Ga2Ru4ScZn [P4/mmm] was studied in r²SCAN, where its net moment equals 1.94 μB/formula unit.
Within r²SCAN, CrVO4-type aluminum orthophosphate is found to have a net moment of 0.00 μB/formula unit.